| crystal | space group | functional | result | measured |
|---|---|---|---|---|
| Ba2 C3 Cs2 O9 | I213 | r2SCAN shifted to the HSE06 gap | refractive index at long wavelengths 1.64; electronic permittivity 2.69; refractive index at 589 nm 1.65; Abbe number 60; onset of direct absorption at 1 per μm 6.53 eV; theoretical onset above band gap 0.28 eV | - |
| NaHF2 (sodium bifluoride) | Pnnm | r2SCAN shifted to the HSE06 gap | refractive index at long wavelengths 1.31; electronic permittivity 1.71; refractive index at 589 nm 1.31; birefringence at long wavelengths 0.050; birefringence at 589 nm 0.050; Abbe number 120 | NaHF2 (R-3m): refractive index = 1.331 (at 589 nm, greatest principal value) |